{"formula": "LiSrP", "sg": "P-6m2", "case": "-1.2% biaxial strain in the (11-20) plane", "xc": "HSE06", "lowest zone-center optical phonon frequency (negative if imaginary) [cm⁻¹]": 140.6}